We ran r2SCAN meta-GGA on Cu4Ni3 (100) in C2/m (thickness t = 16.1 Å) and found that its average nearest-neighbor distance ⟨d_NN⟩ is 2.382 Å, its distance between the top and bottom atomic planes of the slab is 15.26 Å and its minimum interatomic distance is 2.276 Å.